Computed values

S4SbSc5 (0 0 1) (Immm) (terminated by half a plane of ScSb over S) was studied in r²SCAN, where its surface energy γ equals 0.62 J/m².
K2Co2PdO6 (C2/m) was studied in r²SCAN+U, where its energy separation between the two highest valence bands equals 0.16 eV.
AlGa7O12 (P-1) was studied in r²SCAN, where its band gap pressure coefficient equals 43.8 meV/GPa, its calculated dE_g/d ln V equals -8.06 eV and its B equals 184 GPa.
BaCuO2 (R-3m) was studied in r²SCAN, where its Js equals 0.13 T and its spin polarisation at the Fermi level equals -100 %.